First-principles data

| crystal | space group | method | result |
|---|---|---|---|
| ZnAu4Sc3 | P4/mmm | r2SCAN | unscreened plasma energy of free electrons 4.89 eV; least unscreened plasma energy over polarisations 4.29 eV; lowest plasmon 11.96 eV; plasmonic quality −ε1/ε2 at 633 nm 0.17; sunlight absorbed by an opaque piece 39 %; daylight through a 10 nm film 33 % |
| Ga3AuCa3Ge2 | P-62m | r2SCAN | unscreened plasma energy of free electrons 3.08 eV; least unscreened plasma energy over polarisations 2.97 eV; lowest plasmon 14.00 eV; sunlight absorbed by an opaque piece 43 %; daylight through a 10 nm film 14 %; width of hyperbolic range 0.00 eV |
| IrRuW2 | Pmma | r2SCAN | unscreened plasma energy of free electrons 7.39 eV; least unscreened plasma energy over polarisations 6.79 eV; lowest plasmon 10.05 eV; sunlight absorbed by an opaque piece 35 %; daylight through a 10 nm film 14 %; width of hyperbolic range 0.00 eV |
| Zn2AgCu3 | C2/m | r2SCAN | unscreened plasma energy of free electrons 8.27 eV; least unscreened plasma energy over polarisations 7.36 eV; lowest plasmon 10.20 eV; plasmonic quality −ε1/ε2 at 633 nm 6.2; sunlight absorbed by an opaque piece 16 %; daylight through a 10 nm film 54 % |
| LaNi5Sn2 | Immm | r2SCAN | unscreened plasma energy of free electrons 3.44 eV; least unscreened plasma energy over polarisations 2.97 eV; lowest plasmon 13.88 eV; plasmonic quality −ε1/ε2 at 633 nm 0.35; sunlight absorbed by an opaque piece 39 %; daylight through a 10 nm film 35 % |
| AuAg4 | C2/m | r2SCAN | unscreened plasma energy of free electrons 8.35 eV; least unscreened plasma energy over polarisations 7.98 eV; plasmonic quality −ε1/ε2 at 633 nm 9.0; sunlight absorbed by an opaque piece 11 %; daylight through a 10 nm film 60 %; width of hyperbolic range 0.00 eV |
| Mg12Y | I4/mmm | r2SCAN | unscreened plasma energy of free electrons 4.55 eV; least unscreened plasma energy over polarisations 4.05 eV; lowest plasmon 10.91 eV; plasmonic quality −ε1/ε2 at 633 nm 1.2; sunlight absorbed by an opaque piece 21 %; daylight through a 10 nm film 18 % |
| GaRh9W2 | P4/mmm | r2SCAN | unscreened plasma energy of free electrons 4.59 eV; least unscreened plasma energy over polarisations 3.81 eV; sunlight absorbed by an opaque piece 33 %; daylight through a 10 nm film 7 %; width of hyperbolic range 0.00 eV; mean interband ε2 from 800 to 2500 nm 52 |
| Ru2La3 | R-3c | r2SCAN | unscreened plasma energy of free electrons 2.83 eV; least unscreened plasma energy over polarisations 2.63 eV; lowest plasmon 9.65 eV; sunlight absorbed by an opaque piece 45 %; daylight through a 10 nm film 19 %; width of hyperbolic range 0.00 eV |
| YPt6Sb | P4/mmm | r2SCAN | unscreened plasma energy of free electrons 2.72 eV; lowest plasmon 13.26 eV; sunlight absorbed by an opaque piece 44 %; daylight through a 10 nm film 16 %; width of hyperbolic range 0.00 eV; mean interband ε2 from 800 to 2500 nm 32 |
| In5Ga2Sn4 | C2/m | r2SCAN | unscreened plasma energy of free electrons 6.80 eV; least unscreened plasma energy over polarisations 6.60 eV; lowest plasmon 12.34 eV; plasmonic quality −ε1/ε2 at 633 nm 1.6; sunlight absorbed by an opaque piece 14 %; daylight through a 10 nm film 12 % |
| IrRhY2Si4 | Amm2 | r2SCAN | unscreened plasma energy of free electrons 5.10 eV; least unscreened plasma energy over polarisations 2.82 eV; lowest plasmon 18.09 eV; plasmonic quality −ε1/ε2 at 633 nm 0.14; sunlight absorbed by an opaque piece 42 %; daylight through a 10 nm film 34 % |
| NiEuIO6 | P312 | r2SCAN | unscreened plasma energy of free electrons 0.29 eV; lowest plasmon 0.67 eV; width of clear window above plasmon 0.00 eV; sunlight absorbed by an opaque piece 88 %; daylight through a 10 nm film 93 %; mean interband ε2 from 800 to 2500 nm 1.2 |
| La6As2TeS3 | C2/m | r2SCAN+rVV10 | unscreened plasma energy of free electrons 3.24 eV; least unscreened plasma energy over polarisations 2.95 eV; lowest plasmon 1.67 eV; width of clear window above plasmon 0.00 eV; sunlight absorbed by an opaque piece 55 %; daylight through a 10 nm film 71 % |
| GaIr2 | P2/m | r2SCAN | unscreened plasma energy of free electrons 5.86 eV; least unscreened plasma energy over polarisations 4.78 eV; plasmonic quality −ε1/ε2 at 633 nm 0.12; sunlight absorbed by an opaque piece 37 %; daylight through a 10 nm film 18 %; width of hyperbolic range 0.00 eV |
| Zr3GeC | Cmcm | r2SCAN | unscreened plasma energy of free electrons 3.81 eV; least unscreened plasma energy over polarisations 2.97 eV; lowest plasmon 17.98 eV; sunlight absorbed by an opaque piece 51 %; daylight through a 10 nm film 29 %; width of hyperbolic range 0.00 eV |
| NbPt6Cu5 | Cmmm | r2SCAN | unscreened plasma energy of free electrons 4.71 eV; least unscreened plasma energy over polarisations 4.51 eV; plasmonic quality −ε1/ε2 at 633 nm 0.06; sunlight absorbed by an opaque piece 35 %; daylight through a 10 nm film 15 %; width of hyperbolic range 0.00 eV |
| AlInAu6Sr2 | C2/m | r2SCAN | unscreened plasma energy of free electrons 4.05 eV; least unscreened plasma energy over polarisations 3.09 eV; plasmonic quality −ε1/ε2 at 633 nm 0.71; sunlight absorbed by an opaque piece 31 %; daylight through a 10 nm film 32 %; width of hyperbolic range 0.00 eV |
| BaAgAu4 | F-43m | r2SCAN | unscreened plasma energy of free electrons 4.19 eV; lowest plasmon 9.32 eV; plasmonic quality −ε1/ε2 at 633 nm 0.80; sunlight absorbed by an opaque piece 39 %; daylight through a 10 nm film 40 %; mean interband ε2 from 800 to 2500 nm 33 |
| WTiB | Fmmm | r2SCAN | unscreened plasma energy of free electrons 4.30 eV; least unscreened plasma energy over polarisations 3.32 eV; lowest plasmon 22.91 eV; sunlight absorbed by an opaque piece 44 %; daylight through a 10 nm film 18 %; width of hyperbolic range 0.00 eV |
| Sr2Ge3 | Cmcm | r2SCAN | unscreened plasma energy of free electrons 3.31 eV; least unscreened plasma energy over polarisations 1.96 eV; lowest plasmon 12.67 eV; plasmonic quality −ε1/ε2 at 633 nm 0.09; sunlight absorbed by an opaque piece 53 %; daylight through a 10 nm film 43 % |
| Zn2Pd2CaBa | P-3m1 | r2SCAN | unscreened plasma energy of free electrons 4.19 eV; least unscreened plasma energy over polarisations 1.94 eV; lowest plasmon 6.65 eV; plasmonic quality −ε1/ε2 at 633 nm 0.51; sunlight absorbed by an opaque piece 39 %; daylight through a 10 nm film 36 % |
| IrV2Nb | P42/mmc | r2SCAN | unscreened plasma energy of free electrons 3.94 eV; least unscreened plasma energy over polarisations 3.84 eV; lowest plasmon 16.56 eV; plasmonic quality −ε1/ε2 at 633 nm 0.12; sunlight absorbed by an opaque piece 34 %; daylight through a 10 nm film 11 % |
| Bi2PtMg8 | C2/m | r2SCAN | unscreened plasma energy of free electrons 3.71 eV; least unscreened plasma energy over polarisations 2.73 eV; lowest plasmon 12.04 eV; sunlight absorbed by an opaque piece 41 %; daylight through a 10 nm film 21 %; width of hyperbolic range 0.00 eV |